Compound; Symmetry; System; Functional; Remark; Result
BaHfSb2; R-3m; -; HSE; -; softest optical mode frequency at q = 0 (negative if unstable) 76.26 cm^-1
LaV3O6; C2/m; -; r2SCAN+U; -; "maximum magnetic moment on an individual atom 1.55 μ_B; magnetisation μ_0M 0.20 T; energetic preference for ferromagnetism over the lowest-lying alternative ordering -113 meV per magnetic atom"
Hf2SiB; I41md; -; r²SCAN; -; "misfit strain for the best symmetry-preserving match to diamond(001) 0.7 %; minimum matching area A_min on diamond(001) for a misfit tolerance of 2% 13 Å²; in-plane strain for the best simple symmetry-conserving match to (001)-oriented diamond 0.7 %; ε_misfit (best simple match on diamond(001)) 0.7 %"
Y2NbVO8; I-4m2; -; r2SCAN0; -; theoretical energy band gap 6.09 eV
ZrVCr; Imma; -; r²SCAN; -; "L* value 82; a* (CIELAB colour) 4; colour coordinate b* 3; colour coordinate C* (CIELAB) 5"
Pt5Cu3; P1; neutral platinum-site vacancy (V_Pt) (site 4 of 5), supercell of 24 atoms, under copper-rich conditions; GGA-PBEsol; -; energy of formation 1.36 eV
PdAuAgCu; P4mm; -; r²SCAN; -; V/N 15.3 Å³/atom
Al2RuO6; P-31m; -; r²SCAN; -; magnetic moment 0.22 Bohr magnetons per atom
Ce4ZrO10; R-3m; -; r²SCAN; -; VB1–VB2 splitting 0.12 eV
L10 VPt; -; -; HSE; -; Θ_D (elastic) 453.5 K
SrAg8Al4; I4/mmm; -; r²SCAN; -; "400–700 nm absorption cross section per volume of a sphere in water in the small-particle limit 18 μm²/μm³; 700–1350 nm absorption cross section per volume of a sphere in water in the small-particle limit 3.8 μm²/μm³"
W dopant on the interfacial Ni site of the NiSi2(110)/Si(110) contact; -; 1.59×10¹⁴ atoms/cm²; HSE; "another sort of site lies lower; a nearly equal site gives another shift; an idealized interface; the same calculation in r2SCAN failed its lab check"; "ΔE_seg (NiSi2 bulk → interface) 0.32 eV; electron Schottky barrier height shift, doped minus undoped -0.02 eV"
BiMnCl6; C2; -; r2SCAN+U+rVV10; -; "intralayer electron effective mass 4.0 m_0; electron DOS effective mass 2.8 m_0; CB effective density of states at 300 K 1.2e+20 cm^-3; E(next same-spin CB) − E(lowest CB) 3.18 eV; energy distance to the bottom of the conduction band of opposite spin 2.74 eV; hole effective mass m_p* 2.2 m_0"
Pb2MnO4; P-421c; -; r²SCAN; -; local spin moment on Mn 2.46 μ_B
Ga2Al5As4Bi3; R3m; lattice parameters set to Ga2Al5P4Bi3 values; r²SCAN; -; theoretical energy band gap 0.00 eV
LaNiO3; Pnma; -; r2SCAN+U; -; electronic DOS at the Fermi energy 0.13 per eV per atom
P63/mmc Tm(0001) grown on P-4m2 InGaAs2(100) [zincblende (110)]; -; -; r2SCAN+rVV10; this method failed a lab check: work of separation; ideal work of separation (W_sep) 2.36 J m-2
CsAsTe; I-4; -; HSE; -; theoretical energy band gap 1.94 eV
F-43m InAs(110) grown on P-4m2 InGaAs2(100) [zincblende (110)]; -; -; r2SCAN+rVV10; -; "ideal work of adhesion 1.48 J m-2; shortest interatomic distance across the interface 2.45 angstrom; interfacial dipole step Δ_dip -0.19 eV"
ZrMnCoGe; F-43m; (001) biaxial strain, ε = -3%; r²SCAN; -; "ΔE vs. the undeformed cell 29.98 meV atom⁻¹; half-trace of the in-plane stress tensor (compression negative) -12.16 GPa"
La2TeS2; P-3m1; holes; r2SCAN + SOC; -; "Seebeck coefficient S at T = 900 K and doping concentration 1e+18 cm⁻³ 708 μV/K; Seebeck coefficient S at T = 900 K and doping concentration 1e+19 cm⁻³ 511 μV/K; Seebeck coefficient S at T = 900 K and doping concentration 1e+20 cm⁻³ 320 μV/K; Seebeck coefficient S at T = 900 K and doping concentration 1e+21 cm⁻³ 157 μV/K"
K3AlP2; P-1; phosphorus-site vacancy (V_P), atomic position 2i: 0.41, 0.41, 0.96; DD-RSH-CAM; further charges may be stable; "(3+/2+) level relative to the valence band maximum 0.58 eV; (3+/2+) level's depth below the conduction band minimum 1.33 eV; (2+/+) level relative to the valence band maximum 1.06 eV; (2+/+) level's depth below the conduction band minimum 0.85 eV; (+/0) level relative to the valence band maximum 1.86 eV; donor ionization energy (+/0) 0.04 eV"
Cu3TaTeSe3; R3m; -; r²SCAN; -; "max. EO coefficient r_ij 1.39 pm/V; maximum electro-optic figure of merit n³r 26.7 pm/V; largest electro-optic n³r normalised to the permittivity along the field 3.61 pm/V"
HfZrS3; C2/m; -; r²SCAN; -; "stiffness matrix element C44 55.2 GPa; stiffness matrix element C55 63.6 GPa; stiffness matrix element C66 57.4 GPa; stiffness matrix element C15 -25.2 GPa; stiffness matrix element C25 24.0 GPa; stiffness matrix element C35 -2.6 GPa"
CdC2H3PO3·H2O; Pmn21; -; r2SCAN and r2SCAN+rVV10; -; static ε_r 6.4
SmTl3; Pm-3m; (110) slab, terminated by half a layer of Tl over SmTl; r²SCAN; -; isotropic part of the surface stress tensor (positive for tension) 1.0 N/m
Y2MgNi16; R3m; (11-20) surface; r²SCAN; -; surface energy σ 2.03 J m-2
Tl2Hg3Te4; C2/c; -; OFR2; -; "lattice parameter a 12.725 angstrom; cell length b 7.403 angstrom; lattice parameter c 13.818 angstrom; β angle 117.70 deg"
Sc2PtSe; Cmcm; -; r²SCAN; -; "ħω_p (intraband, unscreened) 3.56 eV; minimum unscreened plasma energy over polarizations 1.56 eV; lowest-energy plasmon 15.36 eV; percentage of solar radiation absorbed by an opaque slab 55 %; visible light transmission (VLT) through a 10 nm film 39 %; spectral width of the hyperbolic regime 0.00 eV"
B2 YAu; -; -; rVV10; -; formation energy -0.88 eV per atom
marcasite iron(II) disulfide; -; -; HSE; -; "theoretical smallest valence-to-conduction band separation at the same k-point 2.91 eV; theoretical electronic band gap E_g with SOC included 2.22 eV"
Y2CdGe2; P4/mbm; -; r²SCAN; -; "phonon contribution to the Helmholtz free energy (T = 50 K) 25 meV atom⁻¹; phonon contribution to the Helmholtz free energy (T = 100 K) 20 meV atom⁻¹; phonon contribution to the Helmholtz free energy (T = 200 K) -3 meV atom⁻¹; phonon contribution to the Helmholtz free energy (T = 298 K) -37 meV atom⁻¹; phonon contribution to the Helmholtz free energy (T = 600 K) -185 meV atom⁻¹; phonon contribution to the Helmholtz free energy (T = 1000 K) -441 meV atom⁻¹"